DFT results

| Crystal | Space group | System | Method | Remark | Calculated band gap [eV] | lab value |
|---|---|---|---|---|---|---|
| NbTaRb2O6 | Cm, No. 8 | lattice parameters set to K2TaNbO6 values | HSE06 hybrid DFT | - | 3.3 | - |
| SrCaZnGa | Amm2 | - | HISS | - | 0.0 | - |
| MnGeO3 | R32 | - | HSE06 hybrid DFT | not the ground state | 1.8 | - |
| Ta2AgLiS6 | R3, No. 146 | - | HSE06 hybrid DFT | - | 1.5 | - |
| Ga3In2Cu5S10 | I-4, No. 82 | - | HSE06 hybrid DFT | - | 1.8 | - |
| GaSc2N3 | I4/mmm, No. 139 | at a pressure of 6 GPa | HSE06 hybrid DFT | - | 1.5 | - |
| ramsdellite-type TiO2 | - | at a pressure of 10 GPa | DFT-LDA | - | 2.5 | TiO2 (phase not stated) at ambient pressure: band gap 3.03 eV (300 K) |
| In2O3 | R-3, No. 148 | applied [11-20]–[1-100] shear of +1.5% | GW (G₀W₀@HSE06) | - | 3.0 | unstrained In2O3 (cubic bixbyite, Ia-3): optical gap 3.75 eV |
| (110)-oriented Zn4AuCa5 surface | P4/mmm, No. 123 | film 7.6 angstroms in thickness | DFT (PBEsol) | - | 0.0 | - |
| SnVSb | Fddd, No. 70 | - | r2SCAN meta-GGA | - | 0.0 | - |
| VEuKO4 | Cmcm, No. 63 | - | HSE06 hybrid DFT | - | 1.3 | - |
| C8H18BrNO2SZn | P-1 | - | HSE06 hybrid DFT | - | 5.6 | - |